{"formula": "Mg2FeO2(BO3)", "sg": "Pbam", "xc": "r2SCAN+U", "density [g/cm³]": 3.78, "energy relative to competing phases [meV per atom]": -4, "experimental value": "density 3.8 g/cm³ (ludwigite, specific gravity)"}
{"formula": "Cs3Pb2I2Br5", "sg": "I4/mmm", "xc": "r2SCAN+rVV10", "energy above the hull (EAH) [meV per atom]": 18, "E_coh per atom [eV per atom]": 3.06, "density [g/cm³]": 4.65, "E_form (SOC) [eV per atom]": -1.440}
{"formula": "NaMgRhF6", "sg": "P-31c", "xc": "r2SCAN meta-GGA", "ratio of bulk modulus to shear modulus": 1.95, "longitudinal acoustic velocity [km/s]": 4.56, "transverse wave speed c_T [km/s]": 2.52, "v_m [km/s]": 2.81, "θ_D [K]": 358, "minimum lattice thermal conductivity κ_min [W/(m K)]": 0.98}
{"formula": "YNbO3", "sg": "Pca2_1", "xc": "DD-r2SCANH with spin-orbit coupling", "smallest vertical gap relative to the band gap E_g, both from DD-r2SCANH [eV]": 0.02}